Simulation summary

Formula, Symmetry, Theory, Result
ZrP2S6, No. 84, r²SCAN, temperature derivative of the conduction band minimum energy at room temperature without thermal expansion -0.17 meV/K; zero-point renormalization of the conduction band minimum at fixed lattice parameters -65 meV; conduction band edge shift at room temperature (fixed lattice) -93 meV
wurtzite-derived ZnSiN2, -, r²SCAN, temperature derivative of the conduction band minimum energy at room temperature without thermal expansion -0.18 meV/K; zero-point renormalization of the conduction band minimum at fixed lattice parameters -139 meV; conduction band edge shift at room temperature (fixed lattice) -166 meV
TiS3, P21/m, r²SCAN, temperature derivative of the conduction band minimum energy at room temperature without thermal expansion 0.07 meV/K; zero-point renormalization of the conduction band minimum at fixed lattice parameters -2 meV; conduction band edge shift at room temperature (fixed lattice) 16 meV
dolomite CaMg(CO3)2, R-3, r²SCAN, temperature derivative of the valence band maximum energy at room temperature without thermal expansion 0.66 meV/K; fixed-lattice zero-point renormalisation of the valence band edge 628 meV; fixed-lattice ΔE_VBM(300 K) 738 meV